First-principles data

Al₃O₃N in R-3m, rhombohedral
functional: r²SCAN
energy of formation: -2.8 eV/atom

KMnVF6 in Imma
functional: r2SCAN+U
largest atomic moment: 4.21 μB
magnetisation: 0.00 T
lead of parallel spins over the best other order: -5 meV per magnetic atom

B2 cobalt monoaluminide
functional: r²SCAN
density: 6.28 g/cm³
expt.: density 6.14 g/cm³ (B2, from lattice parameters)

Ta₂VCN₂ in Amm2, orthorhombic
functional: GGA-PBEsol
remark: without LO-TO splitting
top optical phonon: 754 cm-1

SrMgH4 in Cmc21
functional: HSE
volume: 12 Å³/atom

V₄Pd₂AlBi in Cm, monoclinic
functional: GGA-PBEsol
computed band gap: 0.0 eV

Ti₂Be in P4/nmm, tetragonal
functional: r2SCAN+rVV10
density: 3.96 g/cm³
cohesive energy: 4.31 eV/atom
states at Fermi level: 1.005 per eV per atom

ScIBr in C2/m, monoclinic, non-spin-polarized
functional: r2SCAN+rVV10
density: 4.69 g/cm³
cohesive energy: 3.89 eV/atom
states at Fermi level: 0.83 per eV per atom

NaNCO in R3m, rhombohedral, 8 GPa
functional: GGA-PBEsol
computed smallest direct gap: 4.726 eV

TiSnC₂ in P-4m2, tetragonal
functional: GGA-PBE
hole mass (harmonic mean over directions): 0.629 m_e

Li₄HCl₃ in Pm-3m, cubic
functional: PBE+D3(BJ)
hole mass (harmonic mean over directions): 1.532 m_e

Al₇Mo in Pm-3, cubic
functional: EAM (force field)
lowest optical phonon at the zone centre (negative if imaginary): 100.9 cm⁻¹